{"compound": "Ti2Ni2GaSb", "space_group": "I-42d", "method": "r2SCAN", "Fröhlich electron-phonon coupling parameter for holes": 0.305, "binding energy E_pol of a hole polaron [meV]": 11, "average LO phonon energy [meV]": 37}
{"compound": "Sc₃Co₂In", "space_group": "#123", "method": "r2SCAN", "N_3d(EF) of Sc in states/(eV·Sc atom)": 0.36, "N_3d(EF) of Co in states/(eV·Co atom)": 0.13, "N_5s(EF) of In in states/(eV·In atom)": 0.018, "N_5p(EF) of In in states/(eV·In atom)": 0.23}
{"compound": "monoclinic gallia", "system": "interstitial hydrogen atom neighboring lithium incorporated on the gallium sublattice", "method": "HSE06", "remark": "the host may rearrange around Li_Ga–H_i(+2)", "net spin moment at charge +2 [Bohr magnetons]": 1}
{"compound": "MgCd₃S₃Se", "space_group": "#156", "system": "at 3 GPa", "method": "HSE03", "calculated minimum direct band gap [eV]": 1.912}